Computed values

Compound  Symmetry  System  Functional  Result
C22H18F4I2N2S2  P-1  -  r2SCAN+rVV10 shifted to the HSE06 gap  direct absorption edge (α = 1 μm⁻¹) 3.60 eV; calculated absorption onset relative to the band gap 0.08 eV; direct absorption edge (α = 10 μm⁻¹) 4.34 eV; direct contribution to the absorption coefficient at 589 nm 0.00 per μm; ideal solar cell efficiency η (thickness L = 0.5 μm, direct absorption) 0.9 %
HfNi$_{3}$  Pm$\bar{3}$m  u: 4.2, double counting: fixed, bands: pbesol, kelvin: 600  PBEsol+DMFT at 600 K with U = 4.2 eV and a fixed double counting  relative DMFT spectral weight of the magnetic ions at the poorer gap edge (taken as 0 for no gap or a gap set by a wide band) 0.00 %
CaRhAs  P2$_{1}$3  -  r2SCAN  lightness in the CIE L*a*b* color space 75; a* 5; b* value 1; chroma C* 5
LiAmSe$_{2}$  R$\bar{3}$m  -  r2SCAN  ε$_{1}$ at 633 nm 6.1; ε″(633 nm) 3.4